## PuSn2 [I41/amd]
r2SCAN results
mean atoms-in-molecules (AIM) basin volume for Pu: 23.1 Å3
mean atoms-in-molecules (AIM) basin volume for Sn: 27.8 Å3

## diamond-cubic Ge
LDA results
remark: without LO-TO splitting
highest-frequency Γ mode without LO–TO splitting: 291 cm^-1
experiment: highest zone-centre phonon 300.7 cm⁻¹ (diamond, single crystal, 298 K, Raman scattering)

## trigonal bismuth magnesium aluminum telluride BiMg2AlTe2 [P3m1]
HSE06 results
calculated minimum vertical gap between the valence and conduction bands: 1.19 eV

## monoclinic zinc molybdenum oxide ZnMoO4 [C2/m]
HSE06 results
ion-clamped dielectric constant: 3.55
n: 1.88
refractive index anisotropy (Δn): 0.061
reflectivity below the band gap: 0.094
electronic polarizability: 8.81 Å³ per formula unit